hybrid HSE06, quasi-harmonic to first order, at constant pressure, with the electrons' part, if any run on PtGeO4 in P2/m, #10 finished: heat capacity at constant pressure at 300 K by HSE06 = 103.2 J/(mol K)